Ca10CuAg in I4/mmm, +2.4% biaxial strain in the (110) plane
functional: r²SCAN
lattice constant a: 5.358 Å
lattice constant c: 31.36 Å
density: 2.112 g/cm³
mean distance to the nearest neighbour: 3.460 Å
shortest distance from Ag to its first shell of neighbours: 3.198 Å
longest distance from Ag to its first shell of neighbours: 3.198 Å